| crystal | symmetry | system | method | energy relative to the unstrained cell [meV/atom] | mean in-plane stress, positive in tension [GPa] |
|---|---|---|---|---|---|
| alpha-LiAlO2 | R-3m | +1.6% biaxial strain in the (11-20) plane | PBE | 4.237 | 4.978 |